Computed values

- Cs6ICl5 in P4/mmm: r2SCAN+rVV10 unit cell volume 432.6 Å³, number of atoms in the cell 12, volume per atom 36.05 Å³
- PtMoS4 in P312: r2SCAN+rVV10 unit cell volume (72 atoms) 1398 Å³
- MnRu2Se5 in Cmc21: r2SCAN+rVV10 unit cell volume (160 atoms) 2957 Å³
- BaAuInO4 in C2/m: DFT-r2SCAN unit cell volume 498.7 Å³, number of atoms in the cell 28
- Y3CuSnSe7 in P6_3: DFT-r2SCAN unit cell volume 587.5 Å³, number of atoms in the cell 24
- LaZrBi in P4/nmm: DFT-PBEsol unit cell volume (Z = 2) 170.2 Å³
- GeBi3SbSe7 in P3m1: optB88-vdW unit cell volume 337.0 Å³, number of atoms in the cell 12
- Gd2Pd6In in P-3m1: DFT-r2SCAN unit cell volume (Z = 1) 170.8 Å³
- Pd3Mg7 in Im-3m: PET-OMat-S (machine-learned potential) unit cell volume (40 atoms) 812.7 Å³, volume per atom 20.32 Å³
- Ag2CoSnS4 in I-42m: SevenNet-0 (machine-learned potential) unit cell volume 361.5 Å³, number of atoms in the cell 16
- Fe2Al9 in P2_1/c: SevenNet-0 (machine-learned potential) unit cell volume (Z = 2) 335.6 Å³
- Rb3TaO4 in Pnma: DFT-r2SCAN unit cell volume 696.6 Å³, number of atoms in the cell 32, volume per atom 21.77 Å³
- NiNbVO6 in P1: DFT-HSE06 unit cell volume (9 atoms) 104.0 Å³
- Ca4SbBr5 in C2/m: DFT-r2SCAN unit cell volume 671.3 Å³, number of atoms in the cell 20
- TiGeSiO6 in P1: DFT-HSE06 unit cell volume (9 atoms) 137.6 Å³
- CaTi2Pt2 in I4/mmm: r2SCAN+SOC unit cell volume 200.1 Å³, number of formula units Z 2, volume per atom 20.01 Å³
- DyVO4 in I4_1/amd: PBE+U unit cell volume (24 atoms) 330.0 Å³
- In2Ga2As3Sb in Fmm2: HSE03 (remark: doubtful: the cell may not be fully relaxed) unit cell volume 869.7 Å³, number of formula units Z 4
- Li2PbMgCl6 in R3: DFT-r2SCAN unit cell volume (hexagonal axes) 681.3 Å³, number of atoms in the cell 30
- K2CoF2Br2 in C2/m: DFT-PBEsol unit cell volume 307.4 Å³, number of formula units Z 2
- BeSi3B21P3 in Pm: DFT-r2SCAN unit cell volume (28 atoms) 269.9 Å³
- AlSe in P6_3/mmc: r2SCAN+D3(BJ) unit cell volume 79.06 Å³, number of formula units Z 2
- Mo3Si4Ge2 in C2: MACE-MPA-0 (machine-learned potential) unit cell volume 253.3 Å³, number of formula units Z 2
- YHfP2 in C2/m: DFT-PBEsol unit cell volume (8 atoms) 155.2 Å³